Simulation summary

1. SrHgS2 (R-3m, rhombohedral): the relaxation of a second structure type (r2SCAN+rVV10) DFT band gap change on transformation to the chalcopyrite structure -1.22 eV, (V_chalcopyrite − V_original)/V_original -22.4 %